At the DFT (r2SCAN) level, a-SiO2/a-HfO2 (oxide layer: 75% Li + 25% Ti) (remark: a learned potential made the glass) shows a threshold shift of -0.715 V, an added thickness of 1.28 Å and an energy per cation from its crystalline oxide of -0.527 eV.
According to DFT (r2SCAN), a-SiO2/largely crystalline HfO2 with a dipole layer of mixed oxide, 50% Ga plus 50% Sn, dosed at 3.6×10¹⁴ cations cm⁻² (remark: a learned potential made the glass; this method failed its lab check) has a threshold shift of 0.028 V, an added thickness of 1.285 Å and an energy per cation from its crystalline oxide of 0.639 eV.
At the DFT (r2SCAN) level, amorphous SiO2/largely crystalline HfO2 with an oxide layer of 75% Li and 25% Y (remark: a learned potential made the glass) shows a threshold shift of -0.751 V, an added thickness of 1.373 Å and an energy per cation from its crystalline oxide of -0.530 eV.
According to DFT (r2SCAN), an a-SiO2/mostly crystalline HfO2 interface with a layer of Sm oxide at a coverage of 10.9×10¹⁴ cations/cm² (remark: a learned potential made the glass; this method failed its lab check) has a threshold shift of -0.687 V, an added thickness of 4.173 Å and an energy per cation from its crystalline oxide of -0.146 eV.
At the DFT (r2SCAN) level, amorphous SiO2/largely crystalline HfO2 with a mixed oxide layer of 75% Dy and 25% Nb (remark: a learned potential made the glass) shows a threshold shift of -0.320 V, an added thickness of 2.732 Å and an energy per cation from its crystalline oxide of -0.075 eV.